We ran r2SCAN+rVV10 on FeBaB [P4/nmm, #129] and found that its net magnetic moment of the monolayer is 1.88 μB per formula unit, its layer thickness z_max − z_min from atomic coordinates is 5.40 Å, its lattice strain on going from bulk to free-standing monolayer is -0.5 %, its interlayer d-spacing of the bulk is 9.58 Å and its d_min (interlayer, atom to atom) is 4.90 Å.
We ran r2SCAN+rVV10 on Cu3ZnO6H6Cl2 [P-3m1, #164] and found that its net magnetic moment of the monolayer is 3 μB per formula unit, its layer thickness z_max − z_min from atomic coordinates is 4.02 Å, its lattice strain on going from bulk to free-standing monolayer is 0.0 %, its interlayer d-spacing of the bulk is 5.69 Å and its d_min (interlayer, atom to atom) is 2.27 Å.